Q: What does r²SCAN+U give for KCuPuBr5 (C2/c, no. 15)?
A: The mean atomic volume is 34.5 Å³/atom.

Task: estimate the r2SCAN meta-GGA result for NaSi3BO8 (P-1) (at 300 K).
Answer: phononic part of the thermal conductivity for heat flow along the crystallographic a axis 4.2 W/(m K), lattice thermal conductivity along the b axis 4.0 W/(m K) and κ_ph ∥ c 3.8 W/(m K)

Q: What does r2SCAN meta-GGA give for RbScSn2F8 (P-1, no. 2)?
A: The energy separation between the two highest valence bands is 1.27 eV.

Task: estimate the r²SCAN+rVV10 result for Y6Ge2SbTe3 (C2/m, no. 12).
Answer: interband contribution to ε_2 at 3 eV 8.7 and interband contribution to ε_2 at 5 eV 10

Q: What does HSE06 hybrid DFT give for Ca4Au (Pm-3m, no. 221)?
A: The min. optical phonon freq. at Γ (imag. as negative) is 43.11 1/cm.

Q: What does r²SCAN+rVV10 with HSE06 band edges give for FePt (001) (P4/mmm) deposited on SrWO4 (001) (I4_1/a) (remark: this method failed a lab check: a barrier's change between two metals on one substrate)?
A: The E_c − E_F at the interface is 1.31 eV and the E_F − E_v at the interface is 4.64 eV.

Task: estimate the r2SCAN meta-GGA result for Ca2Pt4CuSn3 (P-4m2, no. 115).
Answer: hyperbolic spectral bandwidth Δ(ħω) 0.00 eV and average interband ε₂ between 800 and 2500 nm 33

Q: What does r²SCAN with HSE06 band edges give for Zn on Sr's site in SrZnPF (P4/nmm)?
A: The PL band width W(300 K) for hole capture by the -1 state is 0.35 eV.